Calculated properties

BaCu₆Si₂ (#123) was studied in r2SCAN, where its number of 5p electrons per barium atom in filled states equals 6.0, its centre of gravity of the occupied Ba 5p states with respect to the Fermi energy equals -13.49 eV, its number of 3d electrons per copper atom in filled states equals 9.8, its centre of gravity of the occupied Cu 3d states with respect to the Fermi energy equals -3.17 eV, its number of 3p electrons per silicon atom in filled states equals 3.6 and its centre of gravity of the occupied Si 3p states with respect to the Fermi energy equals -2.72 eV.
Ba₂Mg₅Sn₃ (#72) was studied in r2SCAN, where its number of 5p electrons per barium atom in filled states equals 6.0, its centre of gravity of the occupied Ba 5p states with respect to the Fermi energy equals -14.12 eV, its number of 5s electrons per tin atom in filled states equals 1.7, its centre of gravity of the occupied Sn 5s states with respect to the Fermi energy equals -7.33 eV, its number of 5p electrons per tin atom in filled states equals 4.2 and its centre of gravity of the occupied Sn 5p states with respect to the Fermi energy equals -2.05 eV.
Ca₃Ni₂Rh₂As₄ (#164) was studied in r2SCAN, where its number of 3d electrons per nickel atom in filled states equals 9.0, its centre of gravity of the occupied Ni 3d states with respect to the Fermi energy equals -1.51 eV, its number of 4d electrons per rhodium atom in filled states equals 8.4, its centre of gravity of the occupied Rh 4d states with respect to the Fermi energy equals -2.87 eV, its number of 4s electrons per arsenic atom in filled states equals 1.7 and its centre of gravity of the occupied As 4s states with respect to the Fermi energy equals -11.50 eV.
Within r2SCAN, KMgH9C2O10 (P-1) is found to have a number of 2p electrons per oxygen atom in filled states of 4.9 and an occupied O 2p band centre relative to the VBM of -3.34 eV.
RbTlTe (#62) was studied in r2SCAN+rVV10, where its number of 4p electrons per rubidium atom in filled states equals 6.0, its occupied Rb 4p band centre relative to the VBM equals -12.06 eV, its number of 6s electrons per thallium atom in filled states equals 1.9, its occupied Tl 6s band centre relative to the VBM equals -5.43 eV, its number of 6p electrons per thallium atom in filled states equals 1.3 and its number of 5s electrons per tellurium atom in filled states equals 1.8.
Within r2SCAN+rVV10, Na₂BiInTe₄ (#10) is found to have a number of 5s electrons per tellurium atom in filled states of 1.8, an occupied Te 5s band centre relative to the VBM of -10.29 eV, a number of 5p electrons per tellurium atom in filled states of 4.6 and an occupied Te 5p band centre relative to the VBM of -1.71 eV.
Within r2SCAN, La₂U₂S₉ (#51) is found to have a number of 3p electrons per sulfur atom in filled states of 4.4 and a centre of gravity of the occupied S 3p states with respect to the Fermi energy of -3.09 eV.
Within r2SCAN+rVV10, Tl₃BiSe₄ (#166) is found to have a number of 4p electrons per selenium atom in filled states of 4.5 and a centre of gravity of the occupied Se 4p states with respect to the Fermi energy of -2.76 eV.
Y₃Fe₂Ir₄ (#2) was studied in r2SCAN, where its number of 4d electrons per yttrium atom in filled states equals 2.2, its centre of gravity of the occupied Y 4d states with respect to the Fermi energy equals -2.70 eV, its number of 3d electrons per iron atom in filled states equals 6.6, its centre of gravity of the occupied Fe 3d states with respect to the Fermi energy equals -3.10 eV, its number of 5d electrons per iridium atom in filled states equals 8.0 and its centre of gravity of the occupied Ir 5d states with respect to the Fermi energy equals -2.96 eV.
RaCrF₄ (#140) was studied in r2SCAN+U, where its number of 3d electrons per chromium atom in filled states equals 4.3, its occupied Cr 3d band centre relative to the VBM equals -0.84 eV, its number of 2p electrons per fluorine atom in filled states equals 5.8 and its occupied F 2p band centre relative to the VBM equals -4.52 eV.
Ti2TeS2 (P21/m) was studied in r2SCAN, where its number of 3d electrons per titanium atom in filled states equals 2.8, its centre of gravity of the occupied Ti 3d states with respect to the Fermi energy equals -2.71 eV, its number of 5s electrons per tellurium atom in filled states equals 1.8, its centre of gravity of the occupied Te 5s states with respect to the Fermi energy equals -11.71 eV, its number of 5p electrons per tellurium atom in filled states equals 4.5 and its centre of gravity of the occupied Te 5p states with respect to the Fermi energy equals -3.28 eV.
YNiSn₃ (#57) was studied in r2SCAN, where its number of 5p electrons per tin atom in filled states equals 2.7 and its centre of gravity of the occupied Sn 5p states with respect to the Fermi energy equals -2.77 eV.
Y₄Au₃Sn (#25) was studied in r2SCAN, where its number of 5p electrons per tin atom in filled states equals 3.2 and its centre of gravity of the occupied Sn 5p states with respect to the Fermi energy equals -2.25 eV.
Mn2I3Cl (C2/m) was studied in r2SCAN+U+rVV10, where its number of 3d electrons per manganese atom in filled states equals 5.2, its occupied Mn 3d band centre relative to the VBM equals -3.89 eV, its number of 5p electrons per iodine atom in filled states equals 5.5, its occupied I 5p band centre relative to the VBM equals -2.04 eV, its number of 3p electrons per chlorine atom in filled states equals 5.6 and its occupied Cl 3p band centre relative to the VBM equals -3.45 eV.
Within r2SCAN, Ru₂MoGa (#225) is found to have a number of 4d electrons per ruthenium atom in filled states of 7.3, a centre of gravity of the occupied Ru 4d states with respect to the Fermi energy of -3.42 eV, a number of 4d electrons per molybdenum atom in filled states of 5.0, a centre of gravity of the occupied Mo 4d states with respect to the Fermi energy of -3.75 eV, a number of 4s electrons per gallium atom in filled states of 1.1 and a centre of gravity of the occupied Ga 4s states with respect to the Fermi energy of -7.97 eV.
Within r2SCAN, Cd₂AlTaO₆ (#14) is found to have a number of 2p electrons per oxygen atom in filled states of 5.1 and an occupied O 2p band centre relative to the VBM of -2.40 eV.
Within r2SCAN, Sr₂Au₆Al₃ (#167) is found to have a number of 5d electrons per gold atom in filled states of 9.7, a centre of gravity of the occupied Au 5d states with respect to the Fermi energy of -4.93 eV, a number of 3p electrons per aluminum atom in filled states of 2.6 and a centre of gravity of the occupied Al 3p states with respect to the Fermi energy of -3.57 eV.
NaPbInCl₆ (#163) was studied in r2SCAN+rVV10, where its number of 6s electrons per lead atom in filled states equals 2.0, its occupied Pb 6s band centre relative to the VBM equals -5.81 eV, its number of 6p electrons per lead atom in filled states equals 1.2, its number of 5s electrons per indium atom in filled states equals 0.8, its occupied In 5s band centre relative to the VBM equals -6.34 eV and its number of 5p electrons per indium atom in filled states equals 1.4.
KThF₅ (#15) was studied in r2SCAN, where its number of 3p electrons per potassium atom in filled states equals 6.0, its occupied K 3p band centre relative to the VBM equals -8.99 eV, its number of 6d electrons per thorium atom in filled states equals 1.1, its occupied Th 6d band centre relative to the VBM equals -2.29 eV, its number of 5f electrons per thorium atom in filled states equals 0.6 and its occupied Th 5f band centre relative to the VBM equals -1.31 eV.
CuScSnTe₃ (#11) was studied in r2SCAN+rVV10, where its number of 3d electrons per copper atom in filled states equals 9.8, its occupied Cu 3d band centre relative to the VBM equals -2.50 eV, its number of 3d electrons per scandium atom in filled states equals 1.7, its occupied Sc 3d band centre relative to the VBM equals -2.47 eV, its number of 5s electrons per tin atom in filled states equals 1.9 and its occupied Sn 5s band centre relative to the VBM equals -6.35 eV.
Within r2SCAN, SrBe₂AsP (#107) is found to have a number of 4s electrons per arsenic atom in filled states of 1.4, an occupied As 4s band centre relative to the VBM of -10.55 eV, a number of 4p electrons per arsenic atom in filled states of 4.1, an occupied As 4p band centre relative to the VBM of -2.75 eV, a number of 3p electrons per phosphorus atom in filled states of 4.1 and an occupied P 3p band centre relative to the VBM of -3.03 eV.
Within r2SCAN+rVV10, BaCa₃Se₄ (#194) is found to have a number of 5p electrons per barium atom in filled states of 6.0, an occupied Ba 5p band centre relative to the VBM of -12.42 eV, a number of 4p electrons per selenium atom in filled states of 5.4 and an occupied Se 4p band centre relative to the VBM of -1.49 eV.
Within r2SCAN+rVV10, TlLa₅Se₈ (#82) is found to have a number of 6s electrons per thallium atom in filled states of 1.9, an occupied Tl 6s band centre relative to the VBM of -4.00 eV, a number of 6p electrons per thallium atom in filled states of 1.1, a number of 5d electrons per lanthanum atom in filled states of 1.8, a number of 4f electrons per lanthanum atom in filled states of 0.2 and an occupied La 4f band centre relative to the VBM of -1.62 eV.
Bi₅CoFe₄O₁₅ (#1) was studied in r2SCAN+U, where its number of 6s electrons per bismuth atom in filled states equals 1.7, its occupied Bi 6s band centre relative to the VBM equals -8.33 eV, its number of 6p electrons per bismuth atom in filled states equals 1.4, its occupied Bi 6p band centre relative to the VBM equals -3.41 eV, its number of 3d electrons per cobalt atom in filled states equals 6.9 and its occupied Co 3d band centre relative to the VBM equals -4.08 eV.